## AgSnO(AsO4) (C2/c), N on O's site, site 8f at 0.1 0.21 0.62
r2SCAN with HSE06 band edges results
ZPL position for hole capture by a center of charge -1: 1.54 eV
lattice relaxation energy for hole capture by the -1 charge state: 0.52 eV
classical barrier for nonradiative hole capture in charge state -1: 0.50 eV
emission maximum assuming radiative hole capture by a center of charge -1: 1.02 eV

## Ca3BiI3 (Pm-3m, no. 221)
r2SCAN+rVV10 results
calculated minimum direct band gap: 1.57 eV
calculated SOC-corrected band gap: 1.08 eV

## RuRh2Al3 (P4/mmm, no. 123)
r²SCAN results
bulk modulus: 217 GPa

## Ga2AlInAs3Sb (Cm, no. 8), +2% biaxial strain in the (100) plane, other dimensions held
r²SCAN results
lowest optical phonon frequency at Γ (imaginary shown as negative): 69.51 cm⁻¹